DFT results

zincblende Si0.5Ge0.5 (F-43m, No. 216), nearest-neighbor O_{i}–V_{Ge} pair, modeled as an ordered alloy
functional: hybrid DFT (HSE06)
remark: the host may rearrange around v_Ge–O_i(-1); v_Ge–O_i can rearrange into a lower defect; v_Ge(-1) can rearrange into a lower defect
pairing energy for V_{Ge}^{-} + O_{i}^{0} -> (V_{Ge}-O_{i})^{-} (energy released on pairing): 2.48 eV

low quartz (SiO2), nearest-neighbor Mg_{Si}–Al_{Si} pair
functional: DFT (r2SCAN)
remark: the host may rearrange around Al_Si–Mg_Si(+2); the host may rearrange around Mg_Si(+1); a lower state of Mg_Si(+1) may be missing
pairing energy for Al_{Si}^{+} + Mg_{Si}^{+} -> (Al_{Si}-Mg_{Si})^{2+} (energy released on pairing): 1.05 eV

Si2N2O (Cmc21), Al on Si's site next to N on O's site
functional: hybrid DFT (HSE06)
pairing energy for Al_{Si}^{0} + N_{O}^{0} -> (Al_{Si}-N_{O})^{0} (energy released on pairing): 0.41 eV
pairing energy for Al_{Si}^{-} + N_{O}^{0} -> (Al_{Si}-N_{O})^{-} (energy released on pairing): -0.29 eV
pairing energy for Al_{Si}^{-} + N_{O}^{-} -> (Al_{Si}-N_{O})^{2-} (energy released on pairing): -1.70 eV

c-BN, nearest-neighbor Mg_{B}–Be_{B} pair
functional: hybrid DFT (HSE06)
pairing energy for EF at the VBM (energy released on pairing): 0.94 eV
pairing energy for EF at midgap (energy released on pairing): -0.76 eV
pairing energy for EF at the CBM (energy released on pairing): -0.76 eV
pairing energy for neutral pair from neutral constituents (energy released on pairing): 1.01 eV